SnSiO4 [Cmmm]
functional: GGA-PBE
volume of the conventional unit cell: 123.4 Å³
number of formula units Z: 2

Fe2RhAu [P4/mmm]
functional: r²SCAN
volume of the conventional unit cell: 56.16 Å³
number of atoms in the cell: 4
volume per atom: 14.04 Å³

ErCl3 [C2/m]
functional: vdW-DF-cx
volume of the conventional unit cell (Z = 4): 477.8 Å³

Hf3S4Se2 [P31m]
functional: rVV10
volume of the conventional unit cell (9 atoms): 214.2 Å³